Computed values

| formula | space group | case | theory | computed max. energy gap near E_F [eV] | computed E_gap (HOMO-LUMO) [eV] |
|---|---|---|---|---|---|
| In₃Ga₂P₄Sb | P1, triclinic | Gaᵢ⁰, 40-atom cell | hybrid DFT (HSE06) | 1.030 | 0.000 |